DFT results

Within hybrid DFT (HSE06), orthorhombic W3Nb3Pt2 (Pmm2, No. 25) is found to have a ΔEf of -0.21 eV per atom.